Crystal	Symmetry	Theory	Remark	Result
trigonal BeCdSSe	P3m1	PBEsol+D3(BJ)	-	volume of the conventional unit cell (Z = 1) 79.25 Å³; volume per atom 19.81 Å³
rock-salt GaAs	Fm-3m	LDA	-	conventional cell volume (Z = 4) 146.4 Å³
Ca3SeSi2C	Cmmm	HISS	-	cell volume 388.7 Å³; number of formula units Z 2
hexagonal LaGaSi	P6̄m2	r2SCAN	doubtful: two programs disagree under PBEsol	unit cell volume 67.43 Å³; number of formula units Z 1
tetragonal Cu₃Sc	I4/mmm	HSE06	-	unit cell volume 115.2 Å³; number of atoms in the cell 8
PdPtGe	P4/nmm	SOGGA	-	cell volume (6 atoms) 92.27 Å³
orthorhombic BiAlO₃	Pmm2	PBE+D3(BJ)	-	conventional cell volume (Z = 1) 61.33 Å³
tetragonal BaMgSF₂	P4mm	MS2	-	volume of the conventional unit cell (Z = 1) 93.15 Å³